Calculated properties

## triclinic AgSe2Br6 [P-1, triclinic]
r2SCAN+rVV10 results
total spin moment: 0.00 μB/formula unit

## monoclinic Rb2NaAu2 [C2/c, monoclinic]
r2SCAN results
total spin moment: 0.00 μB/formula unit

## monoclinic IrCo2 [C2/m, monoclinic]
PBEsol+SOC results
total spin moment: 3.05 μB/formula unit

## tetragonal Lu2IBr5 [P4_322, tetragonal]
r2SCAN results
total spin moment: 0.00 μB/formula unit